Computed values

According to DFT-r2SCAN, K2HCl in P4/mmm (remark: doubtful: it includes the strain energy of another functional's geometry) has an energy of mixing ΔE_mix (reference states: KCl and KH, both in space group Fm-3m) of 33.54 meV per atom.
According to DFT-r2SCAN, SnGa2Pt9 in P-3m1 (remark: doubtful: it includes the strain energy of another functional's geometry) has an enthalpy of formation of -0.4 eV atom⁻¹.
At the DFT-r2SCAN level, K4Cs3I in R-3m shows a maximum local moment m_max of 0.06 Bohr magnetons, a magnetization of 0.00 T and an absolute DOS spin polarization at E_F of 0.0 %.
At the rev-vdW-DF2 level, RbHSO4·H2O in P1 shows a total magnetic moment per atom of 0.0 μ_B/atom.
At the r2SCAN+rVV10 level, Sc2CSe in R-3m shows a volume of 16 Å3/atom.
At the PET-OMAD-S (machine-learned potential) level, ordered Mg0.75Cd0.25Ag in Im-3m shows a Voigt–Reuss–Hill shear modulus of 24.64 GPa, a Hill-averaged Young's modulus of 66.45 GPa, a maximum phonon frequency at Γ (simulation cell) of 252.1 cm^-1, an energy of mixing ΔE_mix (reference states: MgAg and CdAg, both in space group Pm-3m) of -4.950 meV per atom and a Poisson's ratio (Voigt–Reuss–Hill average) of 0.348.
At the r2SCAN+U level, FeNdSrO4 in Cmcm shows a volume of 13 Å3/atom.
At the PBEsol with the coupling to phonons level, Mg3Pt2Hg in P4/mmm shows a Sommerfeld constant γ of 4.59 mJ/(mol K²).
According to DFT-r2SCAN, InCuK2P2 in Ibam has an enthalpy of formation of -0.4 eV atom⁻¹.
At the DFT-PBE level, ordered Mg0.5Zn0.5Se in Cm shows an enthalpy of formation of -1.0 eV atom⁻¹.
At the DFT-PBEsol level, beta-lithium aluminide in Fd-3m (+1% [110] uniaxial strain) shows a volume of 16 Å3/atom.
At the r2SCAN, for one domain at 0 K level, PbAgF3 in R3c shows an abs(d_33) of 4.5 pC/N.